Formula  Space group  Theory  Result
monoclinic C6H3FeN2O5  C2/c  r2SCAN+rVV10  closest N–H contact distance 1.02 Å; closest C–H contact distance 1.10 Å; closest C–O contact distance 1.25 Å; closest C–N contact distance 1.33 Å; closest Fe–O contact distance 1.90 Å
rhombohedral Cs4Dy3HoSe8  R-3m  r2SCAN+rVV10  closest Ho–Se contact distance 2.87 Å; closest Dy–Se contact distance 2.88 Å; closest Cs–Se contact distance 3.56 Å